formula; symmetry; method; real part ε_1 of the complex permittivity for 633 nm light; imaginary part of the dielectric constant at a wavelength of 633 nm
YTa2Al4; I4/mmm; r²SCAN; 6.6; 20